Simulation summary

Calculations on Zr$_{6}$RuTe$_{2}$ (P-62m, hexagonal) with DFT (r2SCAN) yield an E$_{hull}$ of 1 meV/atom, a cohesive energy of 5.66 eV per atom, a total DOS at the Fermi energy of 0.67 per eV per atom, a γ$_{band}$ of 14.22 mJ/(mol K²), a crystal density of 7.69 g/cm³ and a formation energy with SOC of -0.658 eV per atom.